rhombohedral CuLaO<sub>3</sub> (temperature: 300) was studied in HSE, where its 4-phonon scattering normalised by total scattering for heat-transporting modes at 300 K (phonon Boltzmann equation, HSE06 hybrid DFT) equals 17.4 % and its HSE06 BTE mean free path Λ<sub>50</sub> at 50% thermal conductivity accumulation at 300 K equals 2.5 nm.